When La5Ge3 (P63/mcm) is calculated with r2SCAN, the unit cell volume is 491.4 Å³ and the number of atoms in the cell is 16.
When Sr2TiSnO6 (I4/m) is calculated with rigid-ion Morse (force field) (remark: doubtful), the cell volume V (20 atoms) is 254.7 Å³.
We ran r2SCAN on HfZrTiN3 (C2/c) and found that its unit cell volume (24 atoms) is 267.4 Å³.
When Ta3WNi4B4 (Pm) is calculated with r2SCAN, the volume of the unit cell (12 atoms) is 128.0 Å³ and the volume per atom is 10.67 Å³.
We ran r2SCAN on Li4UO5 (I4/m) and found that its unit cell volume (Z = 2) is 198.6 Å³ and its volume per atom is 9.930 Å³.
We ran r2SCAN+rVV10 on In3AlAs4 (Fmm2) and found that its cell volume V is 851.3 Å³ and its number of formula units Z is 4.
When wurtzite cadmium sulfide is calculated with LDA, the unit cell volume is 97.72 Å³ and the number of formula units Z is 2.
When TiTaO4 (P-4m2) is calculated with MACE-MPA-0 (machine-learned potential), the volume of the conventional unit cell (Z = 1) is 63.23 Å³.
We ran r2SCAN on Mg5Ag2Sb4 (P-42m) and found that its volume of the conventional unit cell is 290.7 Å³ and its number of formula units Z is 1.
We ran r2SCAN on Sc2VNi9 (P4/mmm) and found that its cell volume V (12 atoms) is 142.0 Å³.
We ran SOGGA on LuSc3Ge4 (Cm) and found that its unit-cell volume (16 atoms) is 303.0 Å³.
We ran r2SCAN on wurtzite beryllium oxide and found that its conventional cell volume is 27.52 Å³ and its number of formula units Z is 2.
We ran r2SCAN on TaIr5 (Cmmm) and found that its cell volume V is 176.9 Å³ and its number of formula units Z is 2.
When Zr2In (I4/mmm) is calculated with SG4, the unit-cell volume is 131.8 Å³, the number of formula units Z is 2 and the volume per atom is 21.96 Å³.
When Hf4In (Immm) is calculated with r2SCAN, the cell volume is 220.9 Å³, the number of atoms in the cell is 10 and the volume per atom is 22.09 Å³.
We ran r2SCAN on Sr2Mg2AuP3 (P63/mmc) and found that its unit-cell volume (16 atoms) is 371.7 Å³.